Calculated properties

According to r²SCAN, Ba2YBiO6 (space group R-3, No. 148) has a net moment per formula unit of 0.00 μB. According to r²SCAN, Sr2ZnReO6 (space group I4/m, No. 87) has a net moment per formula unit of 1.0 μB.